First-principles data

yttrium iridium oxide (Y2IrO6) (P4_2/mnm, tetragonal) was studied in r²SCAN, where its field gradient Vzz (Y) equals 5.64 ×10²¹ V/m² and its field gradient's asymmetry (Y) equals 0.47.
Cu11ZnGa4 intermetallic (Cm, monoclinic) was studied in r²SCAN, where its net moment equals 0.0 μB per atom.
Within r²SCAN, LaNiN3 (C2/m) is found to have an energy above hull of 48 meV/atom, a cohesive energy of 5.17 eV/atom and a density of 4.98 g/cm³.
A Cd-site vacancy in hexagonal CsCdBr3 was studied in r2SCAN+rVV10 with HSE06 band edges (remark: further charges may be stable), where its transition level above valence band (+2/-1) equals 0.44 eV, its transition level below conduction band (+2/-1) equals 3.68 eV, its transition level above valence band (-1/-2) equals 1.87 eV and its transition level below conduction band (-1/-2) equals 2.25 eV.